Calculated properties

Within DFT (PBEsol), Ag2GeCdCl6 (space group #146) is found to have a unit cell volume (hexagonal axes, Z = 3) of 700.9 Å³ and a volume per atom of 23.36 Å³.

Within DFT (r2SCAN), Hf2CS2 (space group #166) is found to have a unit cell volume (hexagonal axes) of 271.8 Å³ and a number of atoms in the cell of 15.